DFT results

[r2SCAN] rhombohedral CuAu4ZnAl2 (R-3m): shear modulus G = 27.0 GPa, Young's modulus (Y) = 76.4 GPa, Poisson's ratio = 0.41, density ρ = 13 g/cm3, B = 146 GPa, universal anisotropy index A^U = 8.7
[r2SCAN] cubic magnesium oxide (MgO) (Fm-3m), (V_Mg–V_Mg) defect complex (remark: v_Mg–v_Mg(0) can rearrange into a lower defect; the host may rearrange around v_Mg–v_Mg(0)): pairing energy for (V_Mg-V_Mg)^{×} from V_Mg^{×} + V_Mg^{×} (positive means attraction) = 0.22 eV
[r²SCAN+U shifted to the HSE06 gap] triclinic NiP2O7 (P-1): computed optical absorption onset relative to E_g = 0.02 eV, direct absorption onset at α = 10 μm⁻¹ = 1.22 eV, α_dir(589 nm) = 21 per μm, maximum theoretical PV efficiency for a 0.5-micrometer-thick absorber (direct absorption only) = 32.7 %
[r2SCAN] tetragonal Na2La2Ti3O10 (I4/mmm): EFG V_zz (Na) = -0.78 ×10²¹ V/m², sodium electric field gradient (EFG) asymmetry parameter = 0.00, Na NQCC (absolute value) = 1.96 MHz, highest Na NQR frequency = 0.979 MHz, EFG V_zz (La) = 2.28 ×10²¹ V/m², lanthanum electric field gradient (EFG) asymmetry parameter = 0.00
[r²SCAN+U] rhombohedral Li2HgMnCl6 (R3): ab-plane effective electron mass = 0.76 mₑ, electron effective mass along [001] = 0.70 mₑ
[r²SCAN+rVV10] cubic ScAl3(110)/tetragonal CuGaS2(101) interface: minimum interfacial distance = 2.37 angstrom, interface dipole (ID) = -1.34 eV
[r2SCAN] tetragonal Ca2ZnBiN (P4/mmm): EFG V_zz (Ca) = -5.06 ×10²¹ V/m², calcium electric field gradient (EFG) asymmetry parameter = 0.20, Ca NQCC (absolute value) = 5.00 MHz, highest Ca NQR frequency = 1.07 MHz, EFG V_zz (Zn) = -13.4 ×10²¹ V/m², zinc electric field gradient (EFG) asymmetry parameter = 0.00
[r²SCAN+rVV10] rhombohedral K3Ag3MgBr8 (R-3m): electron effective mass m* = 0.33 mₑ